We ran PBEsol on trigonal SiGe2 [P-3m1] and found that its conventional cell volume (6 atoms) is 130.5 Å³.
When Li5Ni2Fe2O10 [C2] is calculated with r²SCAN+U, the conventional cell volume is 329.5 Å³ and the number of atoms in the cell is 38.
We ran r²SCAN+D3(BJ)-ATM on SnAg2InBi [P3m1] and found that its unit cell volume is 250.6 Å³ and its number of atoms in the cell is 10.
When trigonal RbMoSO6 [P312] is calculated with r²SCAN-L, the unit cell volume (Z = 1) is 132.3 Å³.